Simulation summary

* ordered Ga0.75Al0.25P (P-43m): DFT (r2SCAN) E above hull 3 meV per atom, cohesive energy 3.78 eV atom⁻¹, ρ 3.67 g/cc
* Cl6KRbV (C2): r2SCAN+U+rVV10 formation energy per atom -1.67 eV atom⁻¹